Simulation summary

compound & symmetry & case & functional & electron mobility from full matrix elements [cm²/(V s)] \\
\hline
β-GaSe & P63/mmc & carriers: electrons & full matrix elements in PBEsol, on HSE06's bands & 710 \\